## Pb₄SnS₃Se₂ (space group Imm2), Bi_Pb (site 4 of 4), 1/12 substitution
DFT-r2SCAN results
substitution energy: 1.18 eV

## Ga₄GeSb₂Se (space group I-42m), S_Sb, 1/10 substitution
DFT-PBEsol results
remark: doubtful
substitution energy: -0.73 eV

## ZrNi₂Si₂ (space group I4/mmm), Zn_Si, 1/10 substitution
PET-OMat-S (machine-learned potential) results
substitution energy: 1.53 eV

## Zr6AlTe2 (space group P31m), Br substituting for Te, 1 in 6
r2SCAN+SOC results
substitution energy: 1.74 eV

## CaIrAl4Si2 (space group P4/mmm), In substituting for Si, 1 in 8
DFT-PBEsol results
substitution energy: 0.72 eV

## alpha2-trititanium aluminide, Mg_Al, 1/6 substitution
PET-OMat-S (machine-learned potential) results
substitution energy: 1.66 eV

## YPt₃As (space group I4mm), Ag_Pt (8-fold site), 1/15 substitution
DFT-HSE06 results
substitution energy: 1.42 eV

## Cs₂PoI₆ (space group Fm-3m), Hf_Po, 1/4 substitution
DFT-HSE06 results
remark: doubtful: it includes the strain energy of another functional's geometry
substitution energy: -4.04 eV

## Ti2Co3Ni (space group R-3m), Hf substituting for Ti, 1 in 8
SevenNet-l3i5 (machine-learned potential) results
substitution energy: -0.22 eV

## CuO (cupric oxide) (space group P4₂/mmc), Te_Cu, 1/16 substitution
DFT-PBEsol results
substitution energy: 0.61 eV

## TiCoSi₄ (space group R-3m), Al_Si (6-fold site), 1/16 substitution
DFT (LDA) results
remark: doubtful: it includes the strain energy of another functional's geometry
substitution energy: 0.16 eV

## BaNbP₂O₈ (space group C2/m), Cl_O (site 2 of 3), 1/24 substitution
DFT-HSE06 results
substitution energy: 3.68 eV

## IrGaAl₄ (space group Fddd), Fe_Ir, 1/4 substitution
PET-OMat-S (machine-learned potential) results
substitution energy: 2.02 eV

## Ruddlesden–Popper Sr3Ti2O7 (space group I4/mmm), Na substituting for Sr (12-fold site), 1 in 6
MACE-MPA-0 (machine-learned potential) results
substitution energy: 4.10 eV

## CuInTe₂ (copper indium telluride) (space group I-42d), Pb_In, 1/8 substitution
rMS-RPBEl results
remark: doubtful: it includes the strain energy of another functional's geometry
substitution energy: 0.71 eV

## YSc₂In₃N₆ (space group P4/mmm), Zr_Y, 1/4 substitution
DFT-PBEsol results
substitution energy: -0.92 eV

## Pb₂Sn₂S₃Se (space group Pm), Ge_Sn (next to 4 S and 2 Se), 1/8 substitution
DFT-PBEsol results
substitution energy: 0.49 eV

## Cs₂UO₄ (cesium uranate) (space group I4/mmm), Nb_U, 1/5 substitution
DFT-PBEsol results
substitution energy: 4.43 eV

## beta-LiPb (space group Pm-3m), In substituting for Pb, 1 in 16
LAK results
remark: doubtful: it includes the strain energy of another functional's geometry
substitution energy: -0.09 eV

## Zr₂Sn₂S₅Se₃ (space group P3m1), P_S (site 4 of 5), 1/20 substitution
optB86b-vdW results
remark: doubtful: it includes the strain energy of another functional's geometry
substitution energy: 2.70 eV

## CrPt₂Al₄ (space group C2/m), Ge_Al (11-fold site), 1/24 substitution
PET-OMat-S (machine-learned potential) results
substitution energy: 1.06 eV

## CuInSTe (space group Cc), Br_Te, 1/8 substitution
r2SCAN+SOC results
remark: doubtful: it includes the strain energy of another functional's geometry
substitution energy: 0.44 eV

## CuInSiSe4 (space group I-4), B substituting for Si, 1 in 5
DFT-r2SCAN results
substitution energy: 1.67 eV

## Y₂TeSe (space group P6₃/mmc), S_Se, 1/8 substitution
DFT-r2SCAN results
substitution energy: -0.56 eV